elpasolite Cs2LiYCl6 in No. 225, +1% axial strain in the [110] direction by DFT-r2SCAN → softest optical mode frequency at q = 0 (negative if unstable) 45.30 cm⁻¹, ⟨ε∞⟩ 2.800, static refractive index n(0) averaged over directions 1.673; vs experimental value: unstrained Cs2LiYCl6 (Fm-3m): refractive index 1.81 (at 305 nm)
ZnSe, +2% biaxial strain in (111), no Poisson relaxation by DFT-PBE → softest optical mode frequency at q = 0 (negative if unstable) 179.3 cm⁻¹
ordered AlP0.25As0.75 in No. 156 by DFT-PBE → softest optical mode frequency at q = 0 (negative if unstable) 59.52 cm⁻¹
AlB2P2As in No. 119, +0.5% axial strain in the [001] direction by DFT-PBEsol → softest optical mode frequency at q = 0 (negative if unstable) 143.6 cm⁻¹, orientation-averaged phonon thermal conductivity at 300 K 112.1 W m⁻¹ K⁻¹, in-plane (⊥ c) lattice thermal conductivity at 300 K 134.9 W m⁻¹ K⁻¹, isotopically pure lattice thermal conductivity κ_pure at 300 K, averaged over x, y and z 114.3 W m⁻¹ K⁻¹
antifluorite Mg2Si, -0.75% (001) biaxial strain by SevenNet-l3i5 (machine-learned potential) → softest optical mode frequency at q = 0 (negative if unstable) 195.5 cm⁻¹
AlMo3 in No. 123 by DFT-PBE → softest optical mode frequency at q = 0 (negative if unstable) 148.6 cm⁻¹
LaScO3 in P-6m2, at 3 GPa by DFT-PBEsol → softest optical mode frequency at q = 0 (negative if unstable) 125.0 cm⁻¹, orientation-averaged phonon thermal conductivity at 300 K 11.19 W m⁻¹ K⁻¹, in-plane (⊥ c) lattice thermal conductivity at 300 K 9.530 W m⁻¹ K⁻¹, phonon thermal conductivity along the c-axis at 300 K 14.49 W m⁻¹ K⁻¹, isotopically pure lattice thermal conductivity κ_pure at 300 K, averaged over x, y and z 11.19 W m⁻¹ K⁻¹
cubic ReO3 in No. 221, pressure: 10 GPa by DFT-PBEsol → softest optical mode frequency at q = 0 (negative if unstable) 362.0 cm⁻¹
wurtzite AlN in P63mc, at 2 GPa by MEAM (force field) → softest optical mode frequency at q = 0 (negative if unstable) 195.6 cm⁻¹
TiSi2C3 in No. 119 by DFT-PBEsol → softest optical mode frequency at q = 0 (negative if unstable) 209.4 cm⁻¹
Ti2MoRu in P4/mmm by PET-MAD-S 1.6 (machine-learned potential) → softest optical mode frequency at q = 0 (negative if unstable) 143.6 cm⁻¹
Cs3RbPt2Cl12 in P-4m2, +6.75% shear strain between [001] and [100] by DFT-r2SCAN → softest optical mode frequency at q = 0 (negative if unstable) 34.99 cm⁻¹, ⟨ε∞⟩ 3.025, static refractive index n(0) averaged over directions 1.739